Computed values

HISS predicts that AgAlS2 [P3m1] (-3% biaxial strain in the (0001) plane) has a calculated VBM–CBM gap of 3.15 eV. In the lab, unstrained AgAlS2 (chalcopyrite, I-42d) shows a band gap of 3.13 eV. r2SCAN predicts that Ca2NiIrSb2 [Ibam, orthorhombic] has a calculated VBM–CBM gap of 0.00 eV. r2SCAN gives Ti4Mn6GeSi [P-3m1] a calculated VBM–CBM gap of 0.00 eV. HISS gives YGaSnSi [P4/mmm] a calculated VBM–CBM gap of 0.00 eV.